We ran r²SCAN on monoclinic MnVS₃ (P2₁/m) and found that its manganese 3d density of states at the Fermi energy per eV per manganese atom is 0.36, its vanadium 3d density of states at the Fermi energy per eV per vanadium atom is 0.55 and its sulfur 3p density of states at the Fermi energy per eV per sulfur atom is 0.23. We ran r²SCAN on Nb3Te (Pm-3n) and found that its niobium 4d density of states at the Fermi energy per eV per niobium atom is 0.58, its tellurium 5s density of states at the Fermi energy per eV per tellurium atom is 0.040 and its tellurium 5p density of states at the Fermi energy per eV per tellurium atom is 0.087. We ran r²SCAN on hexagonal TbRhSn (P6̄2m) and found that its terbium 5d density of states at the Fermi energy per eV per terbium atom is 0.66, its rhodium 4d density of states at the Fermi energy per eV per rhodium atom is 0.54, its tin 5s density of states at the Fermi energy per eV per tin atom is 0.016 and its tin 5p density of states at the Fermi energy per eV per tin atom is 0.66. We ran r²SCAN on tetragonal Ti₃FeRu₄ (P4/mmm) and found that its titanium 3d density of states at the Fermi energy per eV per titanium atom is 0.26, its iron 3d density of states at the Fermi energy per eV per iron atom is 0.20 and its ruthenium 4d density of states at the Fermi energy per eV per ruthenium atom is 0.21. When tetragonal YAu₂InGa (P4/nmm) is calculated with r²SCAN, the yttrium 4d density of states at the Fermi energy per eV per yttrium atom is 0.90, the gold 5d density of states at the Fermi energy per eV per gold atom is 0.11, the indium 5s density of states at the Fermi energy per eV per indium atom is 0.039, the indium 5p density of states at the Fermi energy per eV per indium atom is 0.35, the gallium 4s density of states at the Fermi energy per eV per gallium atom is 0.043 and the gallium 4p density of states at the Fermi energy per eV per gallium atom is 0.49. When tetragonal La₂MnZnC (P4/mmm) is calculated with r²SCAN, the lanthanum 5d density of states at the Fermi energy per eV per lanthanum atom is 1.00, the lanthanum 4f density of states at the Fermi energy per eV per lanthanum atom is 0.11, the manganese 3d density of states at the Fermi energy per eV per manganese atom is 0.52, the zinc 3d density of states at the Fermi energy per eV per zinc atom is 0.016 and the carbon 2p density of states at the Fermi energy per eV per carbon atom is 0.19. We ran r²SCAN on Ca5Mg2Ni2 (Cmce) and found that its calcium 3d density of states at the Fermi energy per eV per calcium atom is 0.45 and its nickel 3d density of states at the Fermi energy per eV per nickel atom is 0.28. When monoclinic TiAu₆In₂ (C2/m) is calculated with r²SCAN, the titanium 3d density of states at the Fermi energy per eV per titanium atom is 1.32, the gold 5d density of states at the Fermi energy per eV per gold atom is 0.090, the indium 5s density of states at the Fermi energy per eV per indium atom is 0.11 and the indium 5p density of states at the Fermi energy per eV per indium atom is 0.32. We ran r²SCAN on monoclinic BaPd₂Si₂ (C2/c) and found that its barium 5d density of states at the Fermi energy per eV per barium atom is 0.44, its palladium 4d density of states at the Fermi energy per eV per palladium atom is 0.17 and its silicon 3p density of states at the Fermi energy per eV per silicon atom is 0.36. We ran r²SCAN on orthorhombic CoPd (Cmmm) and found that its cobalt 3d density of states at the Fermi energy per eV per cobalt atom is 1.16 and its palladium 4d density of states at the Fermi energy per eV per palladium atom is 0.44. We ran r²SCAN on tetragonal Y₂HfPt₉ (P4/mmm) and found that its yttrium 4d density of states at the Fermi energy per eV per yttrium atom is 0.14, its hafnium 5d density of states at the Fermi energy per eV per hafnium atom is 0.17 and its platinum 5d density of states at the Fermi energy per eV per platinum atom is 0.56. When rhombohedral Ce₄NbO₁₀ (R3̄m) is calculated with r²SCAN+U, the cerium 5d density of states at the Fermi energy per eV per cerium atom is 0.015, the cerium 4f density of states at the Fermi energy per eV per cerium atom is 1.35, the niobium 4d density of states at the Fermi energy per eV per niobium atom is 0.15 and the oxygen 2p density of states at the Fermi energy per eV per oxygen atom is 0.014.